pyroxene CaZnGe₂O₆, (110) slab, slab: large | the study of adsorption in HSE06 (starting from r2SCAN's structures) | adsorption energy E_ads of H at the HSE06 level: 0.695 eV
hexagonal B1 Re4 Zr9 (#194), (10-10) slab | the study of adsorption in HSE06 (starting from r2SCAN's structures) (remark: on one of two sides that nearly tie) | adsorption energy E_ads of H at the HSE06 level: -1.397 eV
tetragonal As1 Ba1 Cu4 S2 (#123), (102) slab | the study of adsorption in HSE06 (starting from r2SCAN's structures) | adsorption energy E_ads of H at the HSE06 level: 0.39 eV | ΔE_ads(CH₃) at the HSE06 level: 1.07 eV | HSE06 adsorption energy difference E_ads(H) − E_ads(CH₃): -0.68 eV
α-diniobium carbide (#62), (011) slab | the study of adsorption in HSE06 (starting from r2SCAN's structures) | adsorption energy E_ads of H at the HSE06 level: -1.334 eV
2H-tin disulfide, (0001) slab | the study of adsorption in HSE06 (starting from r2SCAN+rVV10's structures) | adsorption energy E_ads of H at the HSE06 level: 0.99 eV